r²SCAN+rVV10 predicts that Ag₇PbP₃S₁₂ (P2₁/c, #14) has a volume of the unit cell (92 atoms) of 1953 Å³.
LDA gives In2GaAl3As6 (Cm) a cell volume of 577.7 Å³, a number of formula units Z of 2 and a volume per atom of 24.07 Å³.
PBEsol predicts that ScGe3 (Cmcm) has a unit cell volume (16 atoms) of 287.5 Å³.
r2SCAN predicts that BaGa2As2 (P21/c) has a unit cell volume of 519.8 Å³, a number of atoms in the cell of 20 and a volume per atom of 25.99 Å³.